crystal, space group, method, result
TaSn2Tl3S6, C2/m, r2SCAN+rVV10, average QTAIM atomic volume of Tl 28.7 Å^3; average QTAIM atomic volume of Sn 20.7 Å^3; average QTAIM atomic volume of Ta 12.7 Å^3; average QTAIM atomic volume of S 25.7 Å^3
Mg2LiSi4As7, P2_1, DFT (LDA), cell volume per atom 22 Å³/atom